Computed values

r2SCAN predicts that Sc<sub>2</sub>HfC<sub>2</sub> (R-3m) has a bare intraband plasma frequency ħω_p of 3.34 eV, a minimum unscreened plasma energy over polarizations of 1.29 eV, a solar-weighted absorptance of an optically thick sample of 57 %, a T<sub>lum</sub> (film thickness 10 nm) of 41 % and an average imaginary part of the interband relative permittivity (800–2500 nm) of 14. r2SCAN and r2SCAN+rVV10 predicts that In3AsS3 (Cm) has a largest ω<sub>LO</sub> among the polar modes of 367 cm⁻¹. r2SCAN gives a (2-1-13) slab of Ag<sub>3</sub>SnTe<sub>3</sub> (R-3) a work function φ of 5.04 eV. r2SCAN+rVV10 predicts that C10H10N6 (P-1) has a K/μ of 2.26, a speed of longitudinal sound waves of 3.53 km/s, a shear sound velocity of 1.86 km/s, a Debye sound velocity v<sub>D</sub> of 2.08 km/s, a Debye temperature (Θ<sub>D</sub>) of 293 K and a lower limit of lattice thermal conductivity of 0.90 W/mK. PBEsol gives Sr<sub>2</sub>ZnO<sub>2</sub>I<sub>2</sub> (C2/m) a lowest optical-branch frequency at the BZ center (negative for an imaginary mode) of 53.42 cm⁻¹, a mean clamped-ion dielectric constant of 4.484 and a mean long-wavelength refractive index of 2.118. HSE06+SOC predicts that hole transport in RbYTe<sub>2</sub> (P6<sub>3</sub>/mmc) has an absolute Seebeck coefficient S(T = 600 K) at doping level N = 1e+18 cm⁻³ of 529 uV/K, an absolute Seebeck coefficient S(T = 600 K) at doping level N = 1e+19 cm⁻³ of 331 uV/K, an absolute Seebeck coefficient S(T = 600 K) at doping level N = 1e+20 cm⁻³ of 142 uV/K and an absolute Seebeck coefficient S(T = 600 K) at doping level N = 1e+21 cm⁻³ of 50 uV/K. r2SCAN predicts that a (011) slab of cesium triborate (P2<sub>1</sub>2<sub>1</sub>2<sub>1</sub>) (outermost layer O, subsurface CsB, from the bulk band edges) has a surface IP of 6.61 eV. PET-MAD-S 1.6 (machine-learned potential) predicts that ScGa<sub>2</sub>AlN<sub>4</sub> (R-3m) has an atomic volume of 9.6 Å3/atom. r2SCAN+rVV10 gives a (100) slab of AlNb<sub>4</sub>Te<sub>4</sub>Se<sub>4</sub> (F-43m) (outermost layer Te<sub>2</sub>Se, subsurface Se, from the bulk band edges) a surface electron affinity (EA) of 4.96 eV. MACE-MPA-0 (machine-learned potential) predicts that Ge2AlTaO6 (R-3m) has an incompressibility of 138 GPa. r2SCAN gives magnesium hafnate (R3c) (T = 300 K) a 50% quantile of the κ<sub>L</sub>-weighted phonon frequency distribution for a 100 nm grain size of 87 cm⁻¹ and a 90% quantile of the κ<sub>L</sub>-weighted phonon frequency distribution for a 100 nm grain size of 161 cm⁻¹. r2SCAN predicts that LaPd (Cmcm) has a max. phonon frequency of 133 cm⁻¹, a mean vibrational frequency of 83 cm⁻¹, a Debye temperature from the first moment of the phonon density of states of 160 K, a largest phonon band gap of 0 cm⁻¹, a zero-point energy of 15.5 meV atom⁻¹ and a c<sub>V</sub>(298 K) of 0.200 J/g·K. HSE06+SOC gives hole transport in CaTa<sub>2</sub>O<sub>3</sub>(PO<sub>4</sub>)<sub>2</sub> (C2/c) an absolute Seebeck coefficient S(T = 900 K) at doping level N = 1e+18 cm⁻³ of 798 uV/K, an absolute Seebeck coefficient S(T = 900 K) at doping level N = 1e+19 cm⁻³ of 600 uV/K, an absolute Seebeck coefficient S(T = 900 K) at doping level N = 1e+20 cm⁻³ of 402 uV/K and an absolute Seebeck coefficient S(T = 900 K) at doping level N = 1e+21 cm⁻³ of 214 uV/K. r2SCAN gives LiSc<sub>3</sub>Pu<sub>3</sub>S<sub>8</sub> (R-3m) a DOS effective mass m<sub>d</sub>* of the conduction band of 4.7 mₑ, a conduction band effective density of states N<sub>c</sub> at 300 K of 2.5e+20 per cm³, an energy distance to the next-lowest conduction band with the same spin orientation of 0.00 eV, a hole effective mass of 18 mₑ, a DOS effective mass m*<sub>DOS</sub> (holes) of 21 mₑ and an effective valence band density of states (300 K) of 2.5e+21 per cm³. r2SCAN+U gives Na<sub>2</sub>MgMnF<sub>6</sub> (R3) a heat of formation of -3.24 eV per atom. r2SCAN+rVV10 shifted to the HSE06 gap predicts that LiRuCl<sub>6</sub> (C2/m) has a refractive index at 589 nm in a direction 33° from the b axis of 3.06, a principal index of refraction at λ = 589 nm with vibration direction 40° from c of 2.98 and a refractive index at 589 nm in a direction 30° from the a axis of 3.61.